Simulation summary

r2SCAN run on Hf2Ti3Si4 (P21/c, no. 14), S in an interstitial position finished: interstitial sulfur binding energy = -1.76 eV, relaxation volume of one S interstitial = 17.6 Å³, difference in total cell magnetic moment (with minus without one interstitial S atom) = 0.00 μ_B